{"compound": "SrCuO2I", "space_group": "Cmcm", "method": "DFT-r2SCAN", "closest Cu–O contact distance [angstrom]": 1.83, "closest Sr–O contact distance [angstrom]": 2.58, "closest Sr–I contact distance [angstrom]": 3.36}
{"compound": "monoclinic La4Y5Sc2", "space_group": "C2/m", "method": "DFT-r2SCAN", "shortest Sc–Sc bond length [angstrom]": 3.10, "closest Y–Sc contact distance [angstrom]": 3.27, "closest La–Sc contact distance [angstrom]": 3.37}